Calculated properties

r2SCAN meta-GGA gives AlPaBr6Cl2 (C2) a unit cell volume (20 atoms) of 725.2 Å³. optB86b-vdW predicts that hexagonal In2Sr (P63/mmc, no. 194) has a unit cell volume of 175.4 Å³ and a number of formula units Z of 2.